Calculated properties

compound & space group & method & remark & result \\
\hline
monoclinic ZnInVF$_{6}$ & C2 & r2SCAN+U shifted to the HSE06 gap & - & onset of direct absorption at 1 per μm 3.30 eV; calculated onset above band gap 0.07 eV; onset of direct absorption at 10 per μm 5.89 eV; direct absorption at 589 nm 0.00 per μm; efficiency of an ideal solar cell 0.5 μm thick by direct absorption 1.6 % \\
triclinic Hg$_{3}$GeO$_{4}$ & P1 & r2SCAN+rVV10 shifted to the HSE06 gap & - & onset of direct absorption at 1 per μm 3.29 eV; calculated onset above band gap 0.50 eV; onset of direct absorption at 10 per μm 3.52 eV; direct absorption at 589 nm 0.00 per μm; efficiency of an ideal solar cell 0.5 μm thick by direct absorption 1.9 % \\
SrAt2·2H2O & C2/c & r2SCAN shifted to the HSE06 gap & - & onset of direct absorption at 1 per μm 3.20 eV; calculated onset above band gap 0.22 eV; onset of direct absorption at 10 per μm 4.45 eV; direct absorption at 589 nm 0.00 per μm; efficiency of an ideal solar cell 0.5 μm thick by direct absorption 2.5 % \\
orthorhombic Tb$_{2}$SiO$_{4}$Se & Pbcm & r2SCAN shifted to the HSE06 gap & 4f levels left out & onset of direct absorption at 1 per μm 3.80 eV; calculated onset above band gap 0.10 eV; onset of direct absorption at 10 per μm 3.94 eV; direct absorption at 589 nm 0.00 per μm; efficiency of an ideal solar cell 0.5 μm thick by direct absorption 0.3 % \\
monoclinic CsYFeCl$_{6}$ & C2 & r2SCAN+U+rVV10 shifted to the HSE06 gap & - & onset of direct absorption at 1 per μm 5.30 eV; calculated onset above band gap 1.44 eV; onset of direct absorption at 10 per μm 5.78 eV; direct absorption at 589 nm 0.00 per μm; efficiency of an ideal solar cell 0.5 μm thick by direct absorption 0.0 % \\
monoclinic RbAgPu$_{2}$Cl$_{8}$ & P2/m & r2SCAN+rVV10 shifted to the HSE06 gap & - & onset of direct absorption at 1 per μm 3.89 eV; calculated onset above band gap 0.47 eV; direct absorption at 589 nm 0.00 per μm; efficiency of an ideal solar cell 0.5 μm thick by direct absorption 0.3 % \\
NaYCoCl6 & P-31c & r2SCAN+U+rVV10 shifted to the HSE06 gap & - & onset of direct absorption at 1 per μm 4.58 eV; calculated onset above band gap 0.04 eV; onset of direct absorption at 10 per μm 5.58 eV; direct absorption at 589 nm 0.00 per μm; efficiency of an ideal solar cell 0.5 μm thick by direct absorption 0.0 % \\
bromopyromorphite (Pb$_{5}$(PO$_{4}$)$_{3}$Br) & - & r2SCAN shifted to the HSE06 gap + spin-orbit coupling & - & onset of direct absorption at 1 per μm 4.39 eV; calculated onset above band gap 0.38 eV; onset of direct absorption at 10 per μm 4.73 eV; direct absorption at 589 nm 0.00 per μm; efficiency of an ideal solar cell 0.5 μm thick by direct absorption 0.0 % \\
CaAl9ZrO15(BO3) & P63/m & r2SCAN shifted to the HSE06 gap & - & onset of direct absorption at 1 per μm 6.75 eV; calculated onset above band gap 0.07 eV; onset of direct absorption at 10 per μm 7.29 eV; direct absorption at 589 nm 0.00 per μm; efficiency of an ideal solar cell 0.5 μm thick by direct absorption 0.0 % \\
SrFeF5 & C2/c & r2SCAN+U shifted to the HSE06 gap & - & onset of direct absorption at 1 per μm 5.77 eV; calculated onset above band gap 0.81 eV; onset of direct absorption at 10 per μm 6.18 eV; direct absorption at 589 nm 0.00 per μm; efficiency of an ideal solar cell 0.5 μm thick by direct absorption 0.0 % \\
C18H12Dy2O14 & P-1 & r2SCAN+rVV10 shifted to the HSE06 gap & 4f levels left out & onset of direct absorption at 1 per μm 4.36 eV; calculated onset above band gap 0.03 eV; onset of direct absorption at 10 per μm 4.78 eV; direct absorption at 589 nm 0.00 per μm; efficiency of an ideal solar cell 0.5 μm thick by direct absorption 0.0 % \\
monoclinic Sr(HF$_{2}$)F & P2$_{1}$/c & r2SCAN shifted to the HSE06 gap & - & onset of direct absorption at 1 per μm 9.04 eV; calculated onset above band gap 0.12 eV; onset of direct absorption at 10 per μm 10.24 eV; direct absorption at 589 nm 0.00 per μm; efficiency of an ideal solar cell 0.5 μm thick by direct absorption 0.0 % \\